r2SCAN run on Al11RhMg (space group C2/m) finished: energy above hull = 89 meV/atom, cohesive energy = 3.72 eV/atom, states at Fermi level = 0.38 per eV per atom, unenhanced Sommerfeld coefficient = 11.6 mJ/(mol K²), density = 3.28 g/cm³